compound  symmetry  system  functional  remark  result
La1 O9 Ta3  C2/m  -  r²SCAN  -  44 component of the elastic stiffness tensor in Voigt notation 58.8 GPa; 55 component of the elastic stiffness tensor in Voigt notation 58.0 GPa; 66 component of the elastic stiffness tensor in Voigt notation 170 GPa; 15 component of the elastic stiffness tensor in Voigt notation 0.9 GPa; 25 component of the elastic stiffness tensor in Voigt notation -0.7 GPa; 35 component of the elastic stiffness tensor in Voigt notation 1.4 GPa
Al2 B28 Sc1  P1  -  r²SCAN  -  45 component of the elastic stiffness tensor in Voigt notation 9.1 GPa; 46 component of the elastic stiffness tensor in Voigt notation -0.1 GPa; 56 component of the elastic stiffness tensor in Voigt notation 20.4 GPa
Zr6NiSe2  P-62m  -  r²SCAN  -  Bader volume averaged over Zr sites 17.8 Å3; Bader volume averaged over Ni sites 20.0 Å3; Bader volume averaged over Se sites 24.1 Å3
L12 zirconium trialuminide  Pm-3m  at 12 GPa  PBEsol  -  lowest optical phonon frequency at Γ (imaginary shown as negative) 247.6 1/cm
Co1 Fe1 Ga1 Ru1  F-43m  -  r²SCAN  -  compression modulus 212 GPa
Mn1 O4 Zn3  I-42m  -  r²SCAN+U  -  nearest-neighbour bond length d(Zn–O) 1.97 Å; nearest-neighbour bond length d(Mn–O) 2.05 Å
As1 Se1 Tb1  Pnma  at T = 600 K  r²SCAN  metallic, and in good metals electrons carry most of the heat; the lattice part leaves out scattering by electrons, so may be too high  lattice contribution to the thermal conductivity 2.8 W m-1 K-1; κL (isotopically pure) 2.8 W m-1 K-1; lattice thermal conductivity at a grain size of 100 nm 2.4 W m-1 K-1; lattice thermal diffusivity 1.5 mm²/s; CV/V 1.82 MJ/(m³ K); anharmonic phonon linewidth as a percentage of phonon frequency (weighted by heat capacity) 1.7
As1 Fe1 Ti1  P-62m  -  PBEsol+DMFT  -  largest paramagnetic-state d-shell local moment at long times 1.528 Bohr magnetons; largest unscreened (instantaneous) d-shell local moment 2.188 Bohr magnetons; quasiparticle mass enhancement 1/Z 3.374
In1 Pd6 V1  P4/mmm  -  MACE-MPA-0 (machine-learned potential)  -  elastic stiffness coefficient c44 83.95 GPa; Poisson's ratio (Hill) 0.312; vL (polycrystal) 4.788 km s⁻¹; polycrystalline shear wave velocity 2.502 km s⁻¹; Debye temperature (elastic) 332.8 K
Fe5CoSi2  P-4m2  -  r²SCAN  -  compression modulus 187 GPa
RbCa2Ta3O10  P4/mmm  electrons  HSE06 with spin–orbit coupling  -  thermoelectric power at 300 K and a carrier density of 1e+18 cm⁻³ -431 μV K⁻¹; thermoelectric power at 300 K and a carrier density of 1e+19 cm⁻³ -232 μV K⁻¹; thermoelectric power at 300 K and a carrier density of 1e+20 cm⁻³ -57 μV K⁻¹
Mg1 Mn1 S4 Ti1  Imma  -  r²SCAN  -  EFG tensor eigenvalue Vzz for Mg 0.33 ×10²¹ V/m²; electric field gradient asymmetry η at the magnesium nucleus 0.84; magnitude of the Mg quadrupole coupling constant 1.58 MHz; highest NQR transition frequency for Mg 0.430 MHz; EFG tensor eigenvalue Vzz for Mn 2.54 ×10²¹ V/m²; electric field gradient asymmetry η at the manganese nucleus 0.29